Computed values

According to DFT (r2SCAN), As₄Pd₃Sr₂Zr in No. 115 has a compression modulus of 86 GPa. According to DFT (r2SCAN), Ca₂Cu₆Mg₂Zn₉ in No. 166 has a compression modulus of 87 GPa. According to r2SCAN+rVV10, BaSr2SbN in P4/mmm has a compression modulus of 48 GPa. At the DFT (r2SCAN) level, KNdO₃Pd in No. 12 shows a compression modulus of 83 GPa. According to DFT (r2SCAN), La2Mg4CoPd in Amm2 has a compression modulus of 50 GPa. At the r2SCAN+rVV10 level, Bi₁₆Te₃ in No. 166 shows a compression modulus of 36 GPa. According to DFT-LDA, Mg2SiSe4 in Fd-3m has a compression modulus of 67 GPa. At the PET-OMat-S (machine-learned potential) level, CoGa₃Ti₄ in No. 25 shows a compression modulus of 123 GPa. According to DFT (r2SCAN), AlGaSr₄ in No. 123 has a compression modulus of 21 GPa. At the r2SCAN+rVV10 level, Ba6SbS4 in Cmcm shows a compression modulus of 36 GPa. According to DFT (r2SCAN), O₁₉Sc₂Zr₈ in No. 115 has a compression modulus of 206 GPa. At the DFT (r2SCAN) level, HfMoTc₂ in No. 225 shows a compression modulus of 247 GPa.